Calculated properties

[r²SCAN+U] BaFeIrO6 (P312): volume = 15 Å³ per atom
[PBEsol] CuHg2GaTe3S (Cm), +3.6% biaxial strain in the (001) plane: volume = 29 Å³ per atom
[rVV10] Hg5S3Te2 (I-4m2): volume = 31 Å³ per atom
[revTPSS] MgZn2SeTe2 (P3m1), +3.6% uniaxial strain along [0001]: volume = 28 Å³ per atom
[HSE03] ScMo5 (P4/mmm): volume = 16 Å³ per atom
[r2SCAN] YIn2GaN4 (P-42m): volume = 15 Å³ per atom
[r2SCAN] Zr4NbZn5 (P4/mmm): volume = 18 Å³ per atom
[PBEsol] Ba3Pd2Zn3 (Cmcm): volume = 26 Å³ per atom
[HSE06] MgZn2AsClI2 (Pm): volume = 31 Å³ per atom
[r2SCAN] NiIrGe2 (P21/c): volume = 15 Å³ per atom
[r²SCAN+U] YbPuGe2O7 (C2): volume = 14 Å³ per atom
[HISS] Y2Mn3RuSi4 (P-4m2) (remark: doubtful): volume = 17 Å³ per atom